AlBO3 (space group P6322, #182) by r2SCAN -> total spin moment 0.00 μB per formula unit
Rh3Pt2Ni (space group P3m1) by LDA (remark: not the ground state) -> total spin moment 1.64 μB per formula unit
Sc4TiVCo6 (space group C2/m, #12) by r2SCAN (remark: doubtful; another spin order may be lower) -> total spin moment 3.36 μB per formula unit
2H-VTe2 by rVV10 (remark: other calculations of this phase find no net moment) -> total spin moment 0.94 μB per formula unit
sulvanite-type Cu3VTe4 (space group P-43m) by r2SCAN+rVV10 -> total spin moment 0.00 μB per formula unit
MgNi2O3 (space group Immm) by r2SCAN+U -> total spin moment 0.00 μB per formula unit
Cs3RbMn2Cl9 (space group P-3m1, #164) by r2SCAN+U+rVV10 -> total spin moment 9.0 μB per formula unit
K11Sb4 (space group Pm-3m) by r2SCAN -> total spin moment 0.97 μB per formula unit